Computed values

Crystal & Symmetry & Method & Remark & Result \\
\hline
MnP-type IrSi & Pnma & r2SCAN meta-GGA & - & unit cell volume 113.0 Å³; number of formula units Z 4 \\
C$_{4}$H$_{10}$S & P1, #1 & HSE06+D3(BJ) & - & unit cell volume 278.5 Å³; number of atoms in the cell 30 \\
Cu$_{2}$CdSiSe$_{3}$Te & Cm, #8 & r2SCAN meta-GGA & - & unit cell volume 380.2 Å³; number of formula units Z 2; volume per atom 23.76 Å³ \\
TlGeIBr$_{2}$ & Cm, #8 & r²SCAN+rVV10 & - & unit cell volume (Z = 2) 360.1 Å³; volume per atom 36.01 Å³ \\
Ca3Cu2Zn2P4 & P-3m1 & PET-OMAD-S (machine-learned potential) & - & volume of the conventional unit cell 199.3 Å³; number of formula units Z 1 \\
Ba$_{2}$Ni$_{3}$F$_{10}$ & C2/m, #12 & PBE+U & - & volume of the conventional unit cell (60 atoms) 827.4 Å³ \\
Ga5Al3TeSe7 & P3m1 & r²SCAN+D3(BJ) & - & volume of the unit cell 405.5 Å³; number of formula units Z 1 \\
NaGeSiN3 & P21 & r²SCAN+rVV10 & - & conventional cell volume (12 atoms) 135.2 Å³ \\
PbHgTe2 & P3m1 & PET-MAD-S 1.6+D3(BJ) (machine-learned potential) & - & unit-cell volume (4 atoms) 162.0 Å³ \\
BeCdHg$_{2}$Te$_{4}$ & I$\bar{4}$, #82 & HSE06 hybrid DFT & - & volume of the conventional unit cell (Z = 2) 503.4 Å³; volume per atom 31.46 Å³ \\
Y$_{2}$AlCoO$_{6}$ & P$\bar{6}$m2, #187 & MACE-MPA-0 (machine-learned potential) & not the ground state & cell volume (10 atoms) 123.8 Å³; volume per atom 12.38 Å³ \\
KTlCl$_{2}$ & P4/mmm, #123 & r²SCAN+rVV10 & - & volume of the unit cell 106.7 Å³; number of atoms in the cell 4 \\
CaTe$_{2}$O$_{5}$ & Pbcn, #60 & r2SCAN meta-GGA & - & unit cell volume (Z = 4) 559.0 Å³; volume per atom 17.47 Å³ \\
Zn$_{2}$CrS$_{4}$ & Cm, #8 & r²SCAN+rVV10 & - & unit cell volume (154 atoms) 2886 Å³ \\
HgZnTe2 & P3m1 & SevenNet-l3i5 (machine-learned potential) & - & cell volume (4 atoms) 132.6 Å³ \\
InBiS$_{2}$ & C2/m, #12 & PET-OMat-S (machine-learned potential) & - & unit cell volume (16 atoms) 443.2 Å³; volume per atom 27.70 Å³ \\
Ti6Ga2As & P-62m & GGA-PBEsol & - & cell volume 143.5 Å³; number of formula units Z 1 \\
chalcopyrite AgGaSe2 & I-42d & HSE06 hybrid DFT & - & cell volume V 402.1 Å³; number of atoms in the cell 16 \\
ordered Hf$_{0.5}$Zr$_{0.5}$O$_{2}$ & Pc, #7 & MACE-MPA-0+D3(BJ) (machine-learned potential) & - & conventional cell volume 136.2 Å³; number of atoms in the cell 12 \\
Sr3P2O2S6 & P-3m1 & HSE06 hybrid DFT & - & unit cell volume 295.8 Å³; number of atoms in the cell 13 \\
La3Tl2Zn & P-3m1 & r2SCAN meta-GGA & - & volume of the unit cell 180.9 Å³; number of formula units Z 1 \\
NbSiAs & P4/nmm, #129 & GGA-PBE & - & volume of the conventional unit cell (6 atoms) 98.02 Å³ \\
GaIn3PAs3 & Pmm2 & DFT-LDA & - & unit cell volume (8 atoms) 204.7 Å³ \\
Ba$_{3}$SrB$_{8}$O$_{16}$ & P2/c, #13 & r²SCAN+rVV10 & - & conventional cell volume 747.0 Å³; number of formula units Z 2 \\
CsRbIn$_{2}$Br$_{3}$F$_{3}$ & R3m, #160 & GGA-PBEsol & - & unit cell volume (hexagonal axes, Z = 3) 828.4 Å³ \\
Mg2FeH6 & Fm-3m & r2SCAN meta-GGA & - & cell volume V (Z = 4) 257.4 Å³ \\
Li$_{2}$TaNbS$_{6}$ & Pmc2$_{1}$, #26 & GGA-PBE & - & unit-cell volume (20 atoms) 419.2 Å³ \\
CdGe2 & R-3m & PET-OMat-S (machine-learned potential) & - & conventional cell volume (hexagonal axes, Z = 3) 210.4 Å³ \\
CsLuO$_{2}$ & P3$_{1}$21, #152 & r2SCAN meta-GGA & - & unit cell volume (Z = 3) 273.4 Å³; volume per atom 22.78 Å³ \\
CsB$_{2}$F$_{7}$ & C2, #5 & GGA-PBE & - & unit cell volume 380.2 Å³; number of formula units Z 2 \\
tetragonal RuSnSr$_{2}$O$_{6}$ & I4/m & GGA-PBE & not the ground state & unit cell volume 264.0 Å³; number of atoms in the cell 20; volume per atom 13.20 Å³ \\
Cs$_{3}$K$_{3}$H$_{4}$F$_{2}$ & C2, #5 & r2SCAN meta-GGA & - & volume of the unit cell 621.5 Å³; number of atoms in the cell 24; volume per atom 25.90 Å³ \\